Within LDA, CoCuBC [Amm2] is found to have a unit cell volume of 62.93 Å³, a number of formula units Z of 2 and a volume per atom of 7.866 Å³.
Within r2SCAN+rVV10, Sn(OH)Br [Pnma] is found to have a unit cell volume (16 atoms) of 295.4 Å³.
Cs3KAg2Sb2 [Pm] was studied in r2SCAN+rVV10, where its unit cell volume equals 312.8 Å³ and its number of formula units Z equals 1.
Within r2SCAN+rVV10, monoclinic Li3Pb2USe6 [C2/m, No. 12] is found to have a unit cell volume (24 atoms) of 587.5 Å³.